We ran r²SCAN on Sr2Pd2Cd (Immm) and found that its calculated bandgap is 0.00 eV.